Formula & Symmetry & System & Method & Remark & Result \\
\hline
Ni2Sr3O6 & No. 167 & - & r2SCAN+U & - & square root of the per-axis mean-square displacement (MSD) of Sr at 0 K 0.037 angstrom; square root of the per-axis mean-square displacement (MSD) of Ni at 0 K 0.038 angstrom; square root of the per-axis mean-square displacement (MSD) of O at 0 K 0.055 angstrom \\
UHg2Tl2I6 & No. 12 & - & r2SCAN+rVV10 & - & m* of holes at 4° from the c-axis 1.1 m₀; mh* along b 3.5 m₀; hole eff. mass (4° from bc-plane normal) 8.7 m₀ \\
Sn2SiTe6 & No. 15 & - & derived from AMSET without the carriers' screening of phonons (r2SCAN's bands fitted to HSE06's, with spin-orbit coupling), and from the phonons' Boltzmann equation (r2SCAN+rVV10) & - & peak p-type ZT at 600 K with the lattice thermal conductivity scaled from 300 K 0.528 \\
ordered Cd0.125Zn0.875Se & No. 216 & interstitial Se & r2SCAN with HSE06 band edges & - & PL band width W(300 K) for electron capture by the +1 state 0.30 eV \\
B4P2AsSb & No. 160 & - & DFT-PBEsol & doubtful: the gap is so narrow that the bands may be inverted & orientationally averaged effective hole mass (harmonic average) 0.301 m₀ \\
AuAg4F & No. 123 & - & DFT-r2SCAN & - & average QTAIM charge of Ag 0.24 e; average QTAIM charge of Au -0.22 e; average QTAIM charge of F -0.76 e \\
SnZrO4 & No. 65 & - & DFT-r2SCAN & - & C11 413 GPa; C12 14.7 GPa; C13 168 GPa; C22 435 GPa; C23 126 GPa; C33 447 GPa \\
MgGeN2 & I-42d & at 600 K & DFT-r2SCAN & - & intragrain lattice thermal conductivity along a for a grain size of 100 nm 16 W/m·K; lattice thermal conductivity along the b axis within a single 100 nm grain 16 W/m·K; lattice thermal conductivity along the c axis within a single 100 nm grain 18 W/m·K \\